First-principles data

* Ca2NiO4 (I4/mmm): r2SCAN average Ni spin magnetic moment within the atomic sphere 0.31 μ_B